First-principles data

## In0.1875Al0.5625Ga0.25N/GaN heterostructure, (0001) orientation, at the in-plane lattice constant of GaN
HSE06 with spin–orbit coupling results
remark: this method failed a lab check: barrier for holes
hole barrier from In0.1875Al0.5625Ga0.25N into GaN: -0.185 eV

## Al0.3125Ga0.6875N/In0.125Ga0.875N heterostructure, (0001) orientation, at the in-plane lattice constant of Mg0.0625Zn0.9375O
HSE06 with spin–orbit coupling results
remark: this method failed a lab check: barrier for holes
hole barrier from Al0.3125Ga0.6875N into In0.125Ga0.875N: -0.244 eV